Within r²SCAN, Ba2Ca2Ni13 (space group R-3m) (remark: the magnetic order is undecided) is found to have a net spin moment of 0.37 μ_B/atom.